Simulation summary

| compound | symmetry | method | result |
|---|---|---|---|
| Sr2BiH | P4/nmm | r2SCAN+rVV10 | energy above the ground-state hull 0.0 meV per atom; E_coh 3.20 eV atom⁻¹; density 5.76 g/cc; spin-orbit-corrected formation energy per atom -0.989 eV atom⁻¹ |
| Y4ZrIr5 | P4/mmm | r2SCAN | real part of the dielectric function at 633 nm -6.1; Im(ε) at 633 nm 12 |
| C9H4FeN2O4 | P2_1/c | r2SCAN+rVV10 | dE_g/dP -24.7 meV/GPa; calculated band gap volume deformation potential 0.64 eV; calculated V(∂Eg^dir/∂V) 0.53 eV; volume scaling exponent of the magnetic moment 0.01; bulk modulus −V(∂P/∂V) 26.0 GPa |
| SrMg2VF8 | Cmmm | r2SCAN+U | mean atomic volume 13.2 Å³ per atom |